* Ba2CN2BrI (Cm, monoclinic), at 6 GPa: PBE0 calculated band gap 5.6 eV